Simulation summary

## BaBi2O6 (space group P-31m)
DFT (r2SCAN) results
hole effective mass in the Fröhlich model: 4.1 m0
electron Fröhlich mass: 0.47 m0

## ZnSe
DFT (r2SCAN) results
hole effective mass in the Fröhlich model: 0.64 m0
electron Fröhlich mass: 0.13 m0